{"formula": "HfSiS0.5Se0.5", "sg": "#129", "case": "configurationally random alloy", "xc": "r2SCAN+rVV10", "V/N [Å³ per atom]": 17.2}
{"formula": "hexagonal ScZnSi", "sg": "#194", "xc": "r2SCAN", "magnitude of CQ(Zn) [MHz]": 14.4, "max. NQR freq. (Zn) [MHz]": 4.33, "electric field gradient Vzz at Si [×10²¹ V/m²]": 0.86, "electric field gradient asymmetry η at the silicon nucleus": 0.00}